Calculated properties

Compound  Symmetry  Theory  Remark  Result
ScSeCl  Pmmn  r2SCAN+D3(BJ)  -  unit cell volume 147.7 Å³; number of formula units Z 2; volume per atom 24.61 Å³
Ta₂W₂Cu  I4/mmm  HSE06  -  cell volume (Z = 2) 159.9 Å³
Ge₂Si₃  Imma  PET-OMAD-S (machine-learned potential)  -  cell volume V 419.3 Å³; number of formula units Z 4
murdochite-type Ni₆MnO₈  -  PET-OMat-S (machine-learned potential)  not the ground state  volume of the unit cell (Z = 4) 598.0 Å³
α-Ta2C  P-3m1  revPBE  -  cell volume 42.21 Å³; number of atoms in the cell 3
KFeSe₂  C2/c  SevenNet-l3i5 (machine-learned potential)  -  unit cell volume (Z = 4) 443.8 Å³; volume per atom 27.73 Å³
ScNiC  P4₂/mmc  r2SCAN  -  unit cell volume (6 atoms) 77.82 Å³
cubic perovskite PbSnO3  Pm-3m  PBE  -  volume of the unit cell 70.25 Å³; number of atoms in the cell 5
CaMgInSiSb  P3m1  r2SCANh  -  unit-cell volume (5 atoms) 130.9 Å³; volume per atom 26.17 Å³
Tb₃Eu₂In₃  P6₃/mcm  PBE+U  -  conventional cell volume (16 atoms) 498.4 Å³
Ti2Si  P-62m  PET-MAD-S 1.6 (machine-learned potential)  -  volume of the conventional unit cell (Z = 3) 141.8 Å³
Ta₈Cu  I4/mmm  HSE06  -  volume of the conventional unit cell 315.3 Å³; number of atoms in the cell 18
LiPt₂Ag₂  R-3m  r2SCAN  -  cell volume (hexagonal axes, Z = 3) 229.7 Å³; volume per atom 15.31 Å³
NbCr2  I41/amd  HSE06  -  conventional cell volume 162.1 Å³; number of formula units Z 4
ZrTi₃O₈  Cm  PET-MAD-S 1.6+D3(BJ) (machine-learned potential)  -  conventional cell volume 288.7 Å³; number of formula units Z 2
YMn2In  R3m  PBEsol  doubtful  unit cell volume (hexagonal axes, Z = 3) 232.1 Å³; volume per atom 19.34 Å³
Gd₂AgC₁₀  Cmmm  PBE+U  -  volume of the unit cell 299.5 Å³; number of formula units Z 2
Dy₂VO₅  P2₁/c  r2SCAN+U  -  conventional cell volume (32 atoms) 429.4 Å³
CsBe₂(HPO₄)(PO₄)  P-1  r2SCAN  -  volume of the conventional unit cell 684.9 Å³; number of atoms in the cell 56
TiVMo  I4mm  PBE  -  unit cell volume (Z = 2) 91.86 Å³
Sn₃Si₆C  Imm2  rev-vdW-DF2  -  unit cell volume (20 atoms) 446.1 Å³
PbBi2S4  Pnma  PBE+D3  -  unit cell volume (28 atoms) 687.7 Å³
Zr₂CuAs₄  P-4m2  PBEsol  -  volume of the conventional unit cell 125.8 Å³; number of atoms in the cell 7
Ta₂NiSi₃  Fmmm  vdW-DF2  -  conventional cell volume (48 atoms) 734.7 Å³; volume per atom 15.31 Å³